First-principles data

[r2SCAN+rVV10] monoclinic InSeBr (C2/m): unit cell volume = 337.0 Å³, number of formula units Z = 4
[HISS] InB3Sb4 (Cm): unit cell volume = 339.9 Å³, number of atoms in the cell = 16
[r2SCAN+D3(BJ)] rhombohedral PtSnHfSe6 (R3): unit cell volume (hexagonal axes, 27 atoms) = 670.7 Å³
[r2SCAN+rVV10] orthorhombic Sn3Nb (Cmce): unit cell volume = 823.7 Å³, number of atoms in the cell = 32
[r2SCAN] Mg3ZnS2Se2 (C2): unit cell volume (16 atoms) = 377.1 Å³
[PBEsol] tetragonal Pt7Mn (I4/mmm): unit cell volume (Z = 2) = 236.1 Å³, volume per atom = 14.76 Å³
[SCAN] Ta3Hg (Pm-3n): unit cell volume (8 atoms) = 142.6 Å³
[PBE] cubic NaKSiF6 (F-43m): unit cell volume = 532.1 Å³, number of formula units Z = 4
[PBEsol] orthorhombic InLaOSe2 (Aem2): unit cell volume = 448.4 Å³, number of atoms in the cell = 20
[r2SCAN] triclinic Al6In17LaO36 (P1): unit cell volume (60 atoms) = 720.0 Å³
[vdW-DF3-opt1] Cs3RbPd2H4 (Amm2): unit cell volume = 490.4 Å³, number of formula units Z = 2, volume per atom = 24.52 Å³
[OFR2] HfNiGeSi (P4/nmm): unit cell volume (Z = 2) = 120.7 Å³